Calculations on MoFeNiRh in I-4m2 with DFT-r2SCAN yield a cell volume per atom of 13 Å3/atom. With DFT-r2SCAN, we obtain for SrIn₅O₈ in F-43m a cell volume per atom of 15 Å3/atom. Calculations on LiGdRhSb in F-43m with DFT-r2SCAN yield a cell volume per atom of 18 Å3/atom. With vdW-DF3-opt1, we obtain for InGaSbAs in Pmc2₁ a cell volume per atom of 29 Å3/atom.